zinc-blende strontia [F-43m, cubic] was studied in r2SCAN, where its unit cell volume (8 atoms) equals 174.1 Å³.

Within PET-OMat-S (machine-learned potential), VTaMoIr [F-43m, cubic] is found to have a unit cell volume of 246.0 Å³, a number of formula units Z of 4 and a volume per atom of 15.38 Å³.

Within r2SCAN, Ba4In2N [I4_1/amd, tetragonal] is found to have a volume of the conventional unit cell of 969.9 Å³ and a number of atoms in the cell of 28.

Within GFN1-xTB (tight binding), NbMoS2Se2 [R3m, rhombohedral] is found to have a volume of the unit cell (hexagonal axes, Z = 3) of 318.7 Å³.

Within MACE-MPA-0 (machine-learned potential), InScO3 [P6_3/mmc, hexagonal] is found to have a volume of the conventional unit cell of 131.8 Å³ and a number of atoms in the cell of 10.

Within HSE06, Ba2CdSeO6 [Fm-3m, cubic] is found to have a volume of the conventional unit cell of 542.4 Å³ and a number of formula units Z of 4.

Within r2SCAN, Hf3TiGa2Si4 [Cm, monoclinic] is found to have a unit cell volume of 325.9 Å³ and a number of formula units Z of 2.

La2NiAgZn [P21/m] was studied in r2SCAN, where its volume of the conventional unit cell equals 235.5 Å³ and its number of formula units Z equals 2.

Within PBEsol, MgZnCd3Te5 [P1, triclinic] is found to have a unit cell volume of 326.4 Å³ and a number of formula units Z of 1.

Zn6SSe2Te3 [Amm2, orthorhombic] was studied in HSE06, where its volume of the unit cell equals 1220 Å³ and its number of formula units Z equals 4.

Within r2SCAN, LaCu4Al [Cmmm, orthorhombic] is found to have a conventional cell volume (12 atoms) of 194.5 Å³.

Within PBEsol, Cu2CdVS2Se2 [Fmm2, orthorhombic] is found to have a unit cell volume (Z = 4) of 655.4 Å³.

In2VO4(AsO4) [Amm2, orthorhombic] was studied in B3LYP, where its unit cell volume equals 333.4 Å³, its number of formula units Z equals 2 and its volume per atom equals 13.89 Å³.

Sc3Sn [Pm-3m, cubic] was studied in LDA, where its unit cell volume (4 atoms) equals 84.20 Å³.

Within r2SCAN+rVV10, NaBi2PaS6 [R3, rhombohedral] is found to have a volume of the unit cell (hexagonal axes, 30 atoms) of 786.9 Å³.

HfTeH2 [R3m] was studied in HSE06, where its unit cell volume (hexagonal axes) equals 164.7 Å³ and its number of atoms in the cell equals 12.

WPd2Au [P4/mmm] was studied in r2SCAN, where its unit-cell volume equals 62.52 Å³ and its number of atoms in the cell equals 4.

Within SevenNet-0 (machine-learned potential), UPdZn [P-62m, hexagonal] (remark: not the ground state) is found to have a cell volume V of 169.9 Å³ and a number of atoms in the cell of 9.

Within r2SCAN, KB2BiO6 [R-3, rhombohedral] is found to have a unit-cell volume (hexagonal axes) of 403.7 Å³, a number of atoms in the cell of 30 and a volume per atom of 13.46 Å³.

Ba2CuP2O8 [C2/m, monoclinic] was studied in r2SCAN (remark: not the ground state), where its unit cell volume equals 416.7 Å³ and its number of atoms in the cell equals 26.

NbSiC2 [P3m1, trigonal] was studied in PBE, where its unit cell volume (4 atoms) equals 49.74 Å³.

orthorhombic SrTcO3 was studied in r2SCAN, where its cell volume V (20 atoms) equals 247.4 Å³.

Within PBEsol, orthorhombic perovskite BTO is found to have a unit cell volume of 127.8 Å³ and a number of formula units Z of 2.

Within r2SCAN, potassium tetrahydroborate [R3m, rhombohedral] is found to have a conventional cell volume (hexagonal axes) of 743.6 Å³, a number of atoms in the cell of 54 and a volume per atom of 13.77 Å³.

Within PET-OMat-S (machine-learned potential), AuNiAl4 [Cccm, orthorhombic] is found to have a conventional cell volume of 379.1 Å³ and a number of atoms in the cell of 24.

aluminium vanadate [P2/c, monoclinic] was studied in r2SCAN, where its volume of the unit cell (12 atoms) equals 109.2 Å³.

Within r2SCAN, TaCu3 [P4/nmm, tetragonal] is found to have a unit cell volume of 105.5 Å³, a number of atoms in the cell of 8 and a volume per atom of 13.19 Å³.

Within PBE, Sr2BiNbO6 [P4/mmm, tetragonal] is found to have a unit-cell volume (10 atoms) of 155.8 Å³.

Within r2SCAN, CuCdBeGaTe4 [I-4, tetragonal] is found to have a volume of the conventional unit cell (16 atoms) of 444.0 Å³.

Within r2SCAN, B2 ScPt [Pm-3m, cubic] is found to have a unit cell volume (Z = 1) of 35.44 Å³.

Within BEEF-vdW, Au5Ag [Cmmm, orthorhombic] is found to have a unit-cell volume of 223.2 Å³ and a number of formula units Z of 2.

YTiN [C2, monoclinic] was studied in r2SCAN, where its unit cell volume equals 2568 Å³ and its number of atoms in the cell equals 156.